* ZnCd3S4 (Pm, no. 6): mBJ median energy of the optical transitions 7.440 eV
* K2LiCr3H12 (Pmna, no. 53): r2SCAN density 2.23 g/cm³, cohesive energy 2.51 eV/atom
* BiGaTeO6 (P312, no. 149), at T = 600 K: r2SCAN lattice thermal conductivity within one 100 nm grain (a) 2.6 W/(m K), lattice thermal conductivity within one 100 nm grain (b) 2.6 W/(m K), lattice thermal conductivity within one 100 nm grain (c) 2.1 W/(m K)
* BaRhSbO6 (P312, no. 149): r2SCAN vibrational free energy (50 K) 65 meV/atom, vibrational free energy (100 K) 63 meV/atom, vibrational free energy (200 K) 52 meV/atom, vibrational free energy (298 K) 33 meV/atom, vibrational free energy (600 K) -59 meV/atom, vibrational free energy (1000 K) -236 meV/atom
* Sc2As (P4/nmm): LDA elastic constant C33 235.3 GPa, elastic constant C44 63.28 GPa, Poisson's ratio (Hill average) 0.230, longitudinal speed of sound in a polycrystal 6.168 km/s, transverse speed of sound in a polycrystal 3.653 km/s, elastic Debye temperature 454.9 K
* Ti2Se3 (R-3, no. 148), (0001) facet, top layer Ti, then 3 Se and, on the other side, top layer 3 Se, then 3 Ti: r2SCAN mean surface energy 0.70 J/m², mean tensile surface stress averaged over directions -0.3 N/m
* orthorhombic silicon diphosphide (Pbam, no. 55): r2SCAN+rVV10 mean Bader charge (Si) 1.97 e, mean Bader charge (P) -0.99 e
* KSrRhF6 (P312, no. 149): r2SCAN lowest optical phonon at the zone centre (negative if imaginary) -59.27 cm⁻¹, mean electronic relative permittivity 2.281, long-wavelength refractive index (mean over directions) 1.510, birefringence (extraordinary less ordinary index) -0.017